DFT results

formula, space group, system, functional, result
Ba2CuScO4, P4/mmm, (101) surface, r2SCAN+U+rVV10, surface formation energy 1.05 J m⁻²
orthorhombic ScPdPtAg, "Pmmm, #47", -, r2SCAN, B0 157 GPa